r²SCAN run on VCoNiPt (Pmmm) finished: lightness (L*) = 87, color coordinate a* = 0.00, b* value = 2, C*ab = 2
r²SCAN run on Th2In (No. 140) finished: σ_abs/V for a small spherical nanoparticle in water at λ = 400–700 nm = 14 μm²/μm³, σ_abs/V for a small spherical nanoparticle in water at λ = 700–1350 nm = 3.3 μm²/μm³
r2SCAN+rVV10 run on beta-TeI, temp. 600 K finished: κL = 0.47 W/mK, phonon thermal conductivity of the isotopically pure crystal = 0.48 W/mK, lattice thermal conductivity at a grain size of 100 nm = 0.44 W/mK, phonon thermal diffusivity Dph = 0.45 mm²/s, isochoric heat capacity Cv = 1.06 MJ/(m³ K), anharmonic linewidth/frequency (heat-capacity-weighted, %) = 7.5
r²SCAN run on Cu2(PO4)F (No. 15), v_F×, fluorine-rich environment finished: formation enthalpy = 2.95 eV
r2SCAN with HSE06 band edges run on chalcopyrite GaAlP2, P_i (remark: further charges may be stable) finished: number of unpaired electrons per defect of charge +3 = 0.00, number of unpaired electrons per defect of charge +2 = 1, number of unpaired electrons per defect of charge +1 = 0.00, number of unpaired electrons per defect of charge 0 = 1, number of unpaired electrons per defect of charge -1 = 0.00
r²SCAN run on La3CoAlS7 (No. 173) finished: effective mass of electrons = 35.00 mₑ
GGA-PBEsol run on Ti4Mo2Si5 (C2/c), C substituting for Si (next to 4 Mo, 2 Si and 4 Ti), 1 in 20 finished: DOS near EF (about ±0.4 eV) = 0.518 states/eV per atom
r²SCAN run on CaRhP (I41md) finished: E_f = -1.12 eV per atom